* cubic Eu2 H6 Rh1 (Fm-3m): r2SCAN meta-GGA volume of the conventional unit cell (36 atoms) 417.2 Å³
* rock-salt EuSe: AM05 volume of the conventional unit cell (8 atoms) 214.6 Å³, volume per atom 26.82 Å³
* PdAuCu3 (C2/c): MACE-MPA-0 (machine-learned potential) volume of the conventional unit cell (Z = 4) 279.4 Å³
* Ag10AuTc(PO4)4 (I-4): r2SCAN meta-GGA volume of the conventional unit cell 947.2 Å³, number of atoms in the cell 64